Simulation summary

compound & symmetry & case & method & remark & result \\
\hline
monoclinic Cl$_{6}$In$_{2}$Pa & P2$_{1}$/c & - & r²SCAN+rVV10 & - & energy above the hull (EAH) 4 meV/atom; E$_{coh}$ 3.94 eV/atom; density 4.10 g/cm^3; formation enthalpy with spin-orbit coupling -1.714 eV/atom \\
La6RhPd5 & Immm & - & r2SCAN & - & lightness (L*) 78; CIELAB a* (+ red, − green) -5; CIE b* 4; C* (CIELAB color) 7 \\
F$\bar{4}$3m BP (100) on top of Fm$\bar{3}$m BaS (100) & - & - & r²SCAN+rVV10 with HSE06 band edges & - & valence band offset of BP with respect to BaS 2.09 eV; conduction band offset of BP with respect to BaS 0.971 eV \\
tetragonal FePdRh (110) surface & P4/nmm & 3.8 Å thick layer & PBEsol & - & degree of spin polarisation around E$_{F}$ -19.78 %; largest single-site spin moment (m$_{max}$) 3.120 μB \\
Pd4Ag3Au & I4/mmm & - & r2SCAN & - & volume-normalized absorption cross section of a small nanosphere in water (400–700 nm) 21 μm²/μm³; volume-normalized absorption cross section of a small nanosphere in water (700–1350 nm) 5.7 μm²/μm³ \\
Ba2FeRuO6 & Fm-3m & - & r²SCAN+U & - & elastic tensor component C$_{11}$ 252 GPa; elastic tensor component C$_{12}$ 116 GPa; elastic tensor component C$_{44}$ 107 GPa \\
trigonal CsF$_{6}$GaHg & P312 & strained +3% in shear between [11$\bar{2}$0] and [1$\bar{1}$00] & r2SCAN & - & electron effective mass m* 0.79 mₑ \\
tetragonal Cu$_{5}$LiS$_{8}$V$_{2}$ & P$\bar{4}$2m & temperature: 300 & Boltzmann equation in the hybrid HSE06 & - & orientationally averaged κ$_{ph}$ at T = 300 K from the BTE with HSE06 force constants 5.91 W m⁻¹ K⁻¹; lowest principal lattice thermal conductivity κ$_{lat}$ at T = 300 K with the HSE06 hybrid functional 3.44 W m⁻¹ K⁻¹; lattice thermal conductivity anisotropy κ$_{max}$/κ$_{min}$ at 300 K (HSE06) 2.1; mean phonon Γ/ω (HSE06, 300 K) 2.2 %; off-diagonal fraction κ$_{OD}$/κ$_{L}$ at 300 K from phonon Boltzmann transport at the HSE06 level 1.54 % \\
Lu2AlSi2 & Immm & - & PET-OMat-S (machine-learned potential) & without LO-TO splitting & highest Γ-point phonon frequency 395 cm^-1 \\
La2Gd2Si2O7S3 & I41/amd & - & r²SCAN+U ΔSCF, scaled to measurement & - & estimated energy of the first Ce³⁺ 4f–5d absorption band 3.37 eV \\
trigonal GaY$_{3}$Zn$_{2}$ (11$\bar{2}$0) surface & P$\bar{3}$m1 & 10.0 Å thick layer & r2SCAN & - & density of states within about 0.2 eV of the Fermi energy 0.942 states/eV per atom \\
orthorhombic CPbSi$_{4}$ & Imm2 & -3.6% strain along [010], no Poisson relaxation & PET-OMat-S (machine-learned potential) & - & total energy per atom referenced to zero strain 11.71 meV/atom; uniaxial stress (tension positive) -5.498 GPa \\
triclinic BiCsNa & P$\bar{1}$ & - & r²SCAN shifted to the HSE06 gap + SOC & - & theoretical absorption threshold measured from the band-gap energy 0.20 eV; optical absorption edge at 10 μm⁻¹ (direct transitions only) 1.06 eV; direct optical absorption coefficient α at λ = 589 nm 23 per μm; theoretical maximum power conversion efficiency of a 0.5 μm thick solar cell from direct absorption 5.2 % \\
orthorhombic Cd$_{3}$Se$_{4}$TeZn$_{2}$ & Imm2 & free carriers (electrons) & r²SCAN + SOC & - & Seebeck coefficient at 900 K and a carrier concentration of 1e+18 cm⁻³ -349 μV/K; Seebeck coefficient at 900 K and a carrier concentration of 1e+19 cm⁻³ -176 μV/K; Seebeck coefficient at 900 K and a carrier concentration of 1e+20 cm⁻³ -61 μV/K \\
rhombohedral Ba$_{3}$O$_{8}$Ta$_{2}$ & R$\bar{3}$m & - & r²SCAN shifted to the HSE06 gap & - & optical absorption edge at 1 μm⁻¹ (direct transitions only) 6.34 eV; theoretical absorption threshold measured from the band-gap energy 0.27 eV; optical absorption edge at 10 μm⁻¹ (direct transitions only) 6.81 eV; direct optical absorption coefficient α at λ = 589 nm 0.00 per μm; theoretical maximum power conversion efficiency of a 0.5 μm thick solar cell from direct absorption 0.0 % \\
tetragonal Ir$_{3}$La$_{2}$MnSb$_{4}$ & P$\bar{4}$m2 & - & r2SCAN & - & La 5d contribution to N(E$_{F}$) in states per eV per La atom 0.46; La 4f contribution to N(E$_{F}$) in states per eV per La atom 0.098; Mn 3d contribution to N(E$_{F}$) in states per eV per Mn atom 0.48; Ir 5d contribution to N(E$_{F}$) in states per eV per Ir atom 0.40; Sb 5s contribution to N(E$_{F}$) in states per eV per Sb atom 0.035; Sb 5p contribution to N(E$_{F}$) in states per eV per Sb atom 0.22 \\
cubic HfPtZn$_{2}$ & F$\bar{4}$3m & - & r2SCAN & - & real part ε$_{1}$ of the complex permittivity for 633 nm light -5.2; imaginary part of the dielectric function at 633 nm 16 \\
orthorhombic Ni$_{3}$Sr & Pmmn & - & r2SCAN & - & formation energy per atom 0.00 eV/atom \\
tetragonal AgAl$_{2}$LiTe$_{4}$ & I$\bar{4}$ & - & r²SCAN+rVV10 & - & energy above the hull (EAH) 0.0 meV/atom; E$_{coh}$ 3.40 eV/atom; density 4.72 g/cm^3; formation enthalpy with spin-orbit coupling -0.603 eV/atom \\
trigonal AgAl$_{2}$Br$_{8}$Cs & P$\bar{3}$ & - & r²SCAN+rVV10 & - & average QTAIM atomic volume of Cs 38.9 Å3; average QTAIM atomic volume of Ag 20.1 Å3; average QTAIM atomic volume of Al 5.4 Å3; average QTAIM atomic volume of Br 38.4 Å3 \\
monoclinic Li$_{2}$Sn(OH)$_{6}$·2H$_{2}$O & P2$_{1}$/c & - & r²SCAN+rVV10 & - & rms displacement u$_{rms}$ of O along [100] at T = 298 K 0.108 Å; √⟨u_b²⟩ of O at 298 K 0.113 Å; rms displacement of O along c at 298 K 0.112 Å; rms displacement u$_{rms}$ of H along [100] at T = 298 K 0.158 Å; √⟨u_b²⟩ of H at 298 K 0.151 Å; rms displacement of H along c at 298 K 0.160 Å \\
monoclinic Al$_{2}$H$_{2}$O$_{10}$SeTe & C2 & - & HSE06 & - & volume 11.1 Å3/atom \\
monoclinic NaInW$_{2}$O$_{8}$ (sodium indium tungstate) & P2/c & - & HSE06 & - & low-frequency dielectric constant 11.9 \\
trigonal Br$_{6}$CeMgTl & P$\bar{3}$1c & - & r²SCAN+U & - & magnitude of the Ce spin magnetic moment with spin-orbit coupling 1.00 μB; net spin moment with SOC 0.99 μB per formula unit \\